At the SevenNet-l3i5 (machine-learned potential) level, cubic RuCoZnGe in No. 216 shows a volume of the unit cell of 207.0 Å³, a number of atoms in the cell of 16 and a volume per atom of 12.94 Å³.

At the DFT (r2SCAN) level, monoclinic Li<sub>22</sub>Cu<sub>4</sub>O<sub>13</sub> in No. 12 shows a unit cell volume of 677.8 Å³, a number of formula units Z of 2 and a volume per atom of 8.690 Å³.

According to DFT-PBEsol, α-gallium oxide has a unit-cell volume (hexagonal axes) of 291.2 Å³ and a number of atoms in the cell of 30.

According to DFT (LDA), orthorhombic TiNiSi<sub>2</sub> in No. 31 has a unit cell volume of 98.63 Å³, a number of atoms in the cell of 8 and a volume per atom of 12.33 Å³.

According to DFT (r2SCAN), tetragonal Hf<sub>2</sub>V in No. 129 has a unit cell volume of 115.8 Å³ and a number of formula units Z of 2.

At the hybrid DFT (HSE06) level, cubic Cs<sub>3</sub>Bi (cesium bismuthide) in No. 221 shows a unit cell volume of 458.4 Å³, a number of formula units Z of 1 and a volume per atom of 114.6 Å³.

According to DFT-PBE, monoclinic Ni<sub>2</sub>(OH)<sub>3</sub>Br in No. 11 has a unit cell volume (18 atoms) of 215.1 Å³.

At the DFT (r2SCAN) level, MnCoAl2 in P4/mmm shows a unit cell volume of 49.48 Å³ and a number of atoms in the cell of 4.

According to DFT (LDA), rhombohedral AgInO<sub>2</sub> (silver indium oxide) in No. 166 has a unit cell volume (hexagonal axes, Z = 3) of 152.0 Å³ and a volume per atom of 12.66 Å³.

According to DFT (r2SCAN), orthorhombic La<sub>2</sub>Fe<sub>2</sub>Ga in No. 71 has a cell volume V of 223.0 Å³ and a number of atoms in the cell of 10.

At the r²SCAN+rVV10 level, monoclinic PtAuSn<sub>6</sub>Bi<sub>2</sub> in No. 5 shows a cell volume V (20 atoms) of 509.8 Å³.

According to r²SCAN+rVV10, monoclinic NaInTeS in No. 9 has a unit cell volume (16 atoms) of 480.8 Å³.

According to hybrid DFT (HSE06), Pd8SnGe in C2/m has a cell volume V of 332.9 Å³ and a number of atoms in the cell of 20.

At the DFT (r2SCAN) level, Pt2Au in I4/mmm shows a unit cell volume of 95.97 Å³ and a number of formula units Z of 2.

According to DFT (r2SCAN), tetragonal Ca<sub>3</sub>Lu<sub>2</sub>C<sub>7</sub> in No. 139 has a unit cell volume of 354.0 Å³ and a number of formula units Z of 2.

At the PET-OMat-S (machine-learned potential) level, orthorhombic ordered ZnS<sub>0.5</sub>Se<sub>0.5</sub> in No. 31 shows a volume of the unit cell (8 atoms) of 174.8 Å³.

At the hybrid DFT (HSE06) level, triclinic Sr<sub>8</sub>Bi<sub>6</sub>PaSbO<sub>24</sub> in No. 2 shows a conventional cell volume (Z = 1) of 614.8 Å³ and a volume per atom of 15.37 Å³.

According to DFT (r2SCAN), hexagonal InHf<sub>3</sub>N<sub>2</sub> in No. 194 has a volume of the conventional unit cell of 179.8 Å³ and a number of atoms in the cell of 12.

At the revPBE level, cubic Li<sub>2</sub>CdPb in No. 216 shows a unit cell volume of 357.1 Å³ and a number of formula units Z of 4.

At the DFT (r2SCAN) level, rhombohedral Fe<sub>2</sub>Ni<sub>3</sub> in No. 166 shows a unit-cell volume (hexagonal axes, Z = 3) of 166.1 Å³.

According to vdW-DF3-opt2, Nb5Se2 in I4/mmm has a unit cell volume (Z = 2) of 261.2 Å³.

According to DFT (r2SCAN), Mg2Zn2InNS4 in Pca21 has a conventional cell volume of 788.0 Å³, a number of atoms in the cell of 40 and a volume per atom of 19.70 Å³.

According to DFT-PBEsol, B2 CaCd in Pm-3m has a volume of the conventional unit cell of 53.58 Å³ and a number of atoms in the cell of 2.

At the r²SCAN+U level, monoclinic AgCoF<sub>5</sub> in No. 15 shows a volume of the unit cell of 352.5 Å³ and a number of formula units Z of 4.

At the r²SCAN+rVV10 level, monoclinic SnF<sub>2</sub> (stannous fluoride) in No. 12 shows a conventional cell volume (Z = 4) of 207.1 Å³ and a volume per atom of 17.26 Å³.

At the HSEsol level, cubic Sr<sub>2</sub>TiGeO<sub>6</sub> in No. 225 shows a conventional cell volume (40 atoms) of 443.2 Å³.

At the DFT (r2SCAN) level, triclinic Ba<sub>2</sub>Cu<sub>3</sub>F<sub>12</sub> in No. 2 shows a volume of the conventional unit cell (17 atoms) of 223.2 Å³ and a volume per atom of 13.13 Å³.

According to r²SCAN+rVV10, 1T-titanium diselenide has a volume of the unit cell of 66.32 Å³ and a number of atoms in the cell of 3.

According to DFT-PBEsol, rhombohedral ZnRuP<sub>2</sub> in No. 160 has a cell volume V (hexagonal axes, Z = 3) of 221.0 Å³.

At the hybrid DFT (HSE06) level, hexagonal Zr<sub>3</sub>Ru<sub>3</sub>Ge<sub>2</sub>Si in No. 189 shows a cell volume of 144.4 Å³, a number of formula units Z of 1 and a volume per atom of 16.04 Å³.

According to SevenNet-0 (machine-learned potential), orthorhombic SrCaHf<sub>2</sub>O<sub>6</sub> in No. 38 has a unit cell volume of 264.7 Å³ and a number of formula units Z of 2.

According to r²SCAN+rVV10, monoclinic MgGa(HAsO<sub>4</sub>)(AsO<sub>4</sub>)·2H<sub>2</sub>O in No. 4 has a cell volume V (38 atoms) of 395.2 Å³.